{"formula": "MgZnPbSnSe4", "sg": "P2/m", "xc": "hybrid DFT (HSE06)", "theoretical band gap E_g [eV]": 0.00}
{"formula": "Zr0.852Te0.148Se2", "sg": "P-3m1", "case": "disordered solid solution", "xc": "hybrid DFT (HSE06)", "theoretical band gap E_g [eV]": 1.25}
{"formula": "NaCl-type MgSe", "xc": "GW (G₀W₀@r2SCAN)", "theoretical band gap E_g [eV]": 3.54, "lab value": "MgSe (zincblende, F-43m): band gap 4.0 eV"}
{"formula": "InSnSb", "sg": "P63mc", "xc": "r2SCAN+rVV10", "theoretical band gap E_g [eV]": 0.00}
{"formula": "Cs12Ag5BiCuTa5Te24", "sg": "F222", "xc": "hybrid DFT (HSE06)", "theoretical band gap E_g [eV]": 0.90}
{"formula": "Sc6Bi2SbTe3", "sg": "C2/m", "case": "-4.5% biaxial strain in the (001) plane", "xc": "DFT-PBEsol", "theoretical band gap E_g [eV]": 0.00}
{"formula": "MgNiTh2N4", "sg": "Pmm2", "case": "+1.5% shear strain between [001] and [100]", "xc": "HSE12s", "remark": "doubtful", "theoretical band gap E_g [eV]": 1.72}
{"formula": "Mo3PbO8", "sg": "Immm", "xc": "SCAN+rVV10", "theoretical band gap E_g [eV]": 0.00}
{"formula": "Cs4AuCl3", "sg": "Pm-3m", "xc": "BEEF-vdW", "theoretical band gap E_g [eV]": 3.21}
{"formula": "RbPu2F8", "sg": "C2/m", "xc": "hybrid DFT (HSE06)", "theoretical band gap E_g [eV]": 0.25}
{"formula": "Sr2Au6Ga", "sg": "Fm-3m", "xc": "DFT (r2SCAN)", "theoretical band gap E_g [eV]": 0.00}
{"formula": "CuCNO", "sg": "P6_3mc", "xc": "DFT (r2SCAN)", "theoretical band gap E_g [eV]": 1.71}